Computed values

## Sc$_{2}$Au [Pnma]
DFT-r2SCAN results
unit cell volume: 255.1 Å³
number of atoms in the cell: 12
volume per atom: 21.26 Å³

## Sn$_{2}$SiGe$_{5}$ [Cm]
DFT-HSE06 results
unit cell volume: 403.8 Å³
number of formula units Z: 2

## wurtzite HgTe
DFT-PBEsol results
unit cell volume: 139.1 Å³
number of formula units Z: 2

## YbRu2Si2 [I4/mmm]
DFT-PBEsol results
unit cell volume: 162.5 Å³
number of atoms in the cell: 10

## Na$_{2}$CuAsO$_{4}$ [P1]
DFT-HSE06 results
remark: doubtful
unit cell volume: 110.3 Å³
number of formula units Z: 1
volume per atom: 13.79 Å³

## Pd$_{3}$Au$_{3}$Zn$_{2}$Al$_{4}$ [Immm]
DFT-r2SCAN results
unit cell volume: 358.1 Å³
number of formula units Z: 2
volume per atom: 14.92 Å³

## Ti2WB6 [P6/mmm]
DFT-r2SCAN results
unit cell volume: 76.59 Å³
number of formula units Z: 1

## ZrAu3 [I4/mmm]
r²SCAN+SOC results
unit cell volume (8 atoms): 145.5 Å³

## rock-salt SrO [Fm-3m]
DFT-PBE results
unit cell volume: 141.0 Å³
number of atoms in the cell: 8
volume per atom: 17.63 Å³

## Mg$_{3}$ZnO$_{4}$ [P$\bar{4}$3m]
DFT-PBE results
unit cell volume: 97.88 Å³
number of formula units Z: 1

## YIr$_{2}$Al$_{3}$ [P6/mmm]
DFT-r2SCAN results
unit cell volume: 102.4 Å³
number of formula units Z: 1

## δ′-LiAl$_{3}$ [Pm$\bar{3}$m]
DFT-r2SCAN results
unit cell volume: 63.99 Å³
number of atoms in the cell: 4
volume per atom: 16.00 Å³